DFT results

Task: estimate the r2SCAN+D3(BJ) result for AsP<sub>7</sub>S<sub>12</sub> [P1].
Answer: mean separation ⟨d⟩ between phosphorus and its 3 closest neighbors 2.136 Å